Simulation summary

r2SCAN shifted to the HSE06 gap gives rhombohedral CrMg2Y3S8 (R-3m) a no(589 nm) of 2.47 and a refractive index along the c axis at 589 nm of 2.49. r2SCAN+rVV10 gives monoclinic BiSbS3 (C2/m) a conduction-band effective mass at 16° from the normal to the (001) plane of 0.57 m₀, an electron effective mass along [010] of 0.91 m₀ and an electron effective mass at 16° from the a axis of 1.7 m₀. r²SCAN predicts that Sr3Ag2Si4 (C2/m) has a reflectivity (450 nm) of 41 %, a reflectivity (550 nm) of 36 %, a reflectivity (633 nm) of 40 % and a reflectivity (650 nm) of 40 %. r2SCAN+rVV10 gives amorphous Se-Ge-S-P (21 at.% Ge, 8 at.% S and 6 at.% P, balance Se) (remark: a learned potential made the glass; its conductivities tend to be high) a minimum thermal conductivity κ_min at 300 K from the Cahill model of 0.26 W m-1 K-1, a high-temperature limit of the Cahill-Pohl minimum thermal conductivity of 0.26 W m-1 K-1, a longitudinal wave velocity of 2.17 km/s and a transverse acoustic velocity of 1.18 km/s.